Formula  Space group  Method  Result
SnGe5  P21/m  MACE-MPA-0 (machine-learned potential)  cell volume V 301.8 Å³; number of atoms in the cell 12; volume per atom 25.15 Å³
Tl2BiSbTe4  P2/m  r2SCAN+rVV10  volume of the conventional unit cell (Z = 1) 272.1 Å³
CsRbCaZnBr6  F-43m  PET-MAD-S 1.6 (machine-learned potential)  cell volume (Z = 4) 1309 Å³
L12 CrPt3  Pm-3m  LDA  conventional cell volume 56.30 Å³; number of atoms in the cell 4
fluorite-type GeO2  -  PBEsol  volume of the unit cell (Z = 4) 108.9 Å³; volume per atom 9.074 Å³
MnF2  Pa-3  r2SCAN+U  volume of the unit cell 144.2 Å³; number of formula units Z 4
SnGeSe2  Pmc21  LDA  unit cell volume 189.9 Å³; number of formula units Z 2
Y6BiAs2S3  C2/m  r2SCAN  unit-cell volume 576.5 Å³; number of atoms in the cell 24
LiCaF3  Pm-3m  PET-MAD-S 1.6 (machine-learned potential)  unit cell volume (Z = 1) 50.51 Å³
Ta4RuFe3  P4/mmm  r2SCAN  unit cell volume 118.3 Å³; number of formula units Z 1
HfSiC2  P-4m2  PBEsol  unit cell volume (Z = 1) 51.74 Å³
ordered Hf1.5Zr0.5BiAs  P3m1  PET-OMAD-S (machine-learned potential)  volume of the unit cell (8 atoms) 176.3 Å³
Ga6BSi2  P-62m  r2SCAN  unit cell volume 142.7 Å³; number of atoms in the cell 9
Ga3PAs2  P3m1  GFN1-xTB (tight binding)  unit cell volume 282.1 Å³; number of formula units Z 2
Mg7Si8O22(O2)  C2/m  r2SCAN  cell volume (Z = 2) 902.5 Å³
RhAl3  C2/c  r2SCAN  unit cell volume (16 atoms) 232.4 Å³